DFT results

1. YTiVIr2 (I-4m2): HSE03 unit cell volume 183.7 Å³, number of formula units Z 2
2. monoclinic RhRb4O4 (C2/m, No. 12): vdW-DF-cx unit cell volume (Z = 2) 372.0 Å³
3. orthorhombic Nb7HfN8 (Cmmm, No. 65): WC unit cell volume 345.3 Å³, number of atoms in the cell 32
4. marcasite-type ruthenium diantimonide (Pnnm, No. 58): hybrid DFT (HSE06) unit cell volume (6 atoms) 126.1 Å³
5. ReB (Pnma): DFT (r2SCAN) unit cell volume 79.60 Å³, number of formula units Z 4
6. Na2LiMnH6 (P-3m1): PET-OMat-S (machine-learned potential) unit cell volume (Z = 1) 114.5 Å³
7. monoclinic HfSiC2 (Cm, No. 8): DFT (PBEsol) unit cell volume 414.8 Å³, number of formula units Z 8
8. tetragonal Al5RhCa (P4/mmm, No. 123): DFT (LDA) unit cell volume 122.4 Å³, number of atoms in the cell 7
9. monoclinic HfO2 (hafnia) (C2/m, No. 12): DFT (r2SCAN) unit cell volume (24 atoms) 343.6 Å³
10. MnPt6In (P4/mmm): MS2 unit cell volume (8 atoms) 121.2 Å³
11. Fe2O2(CO3) (Imm2): DFT (PBE) unit cell volume (Z = 2) 180.3 Å³
12. brannerite-type Ti2CeO6: DFT (r2SCAN) unit cell volume (18 atoms) 223.7 Å³, volume per atom 12.43 Å³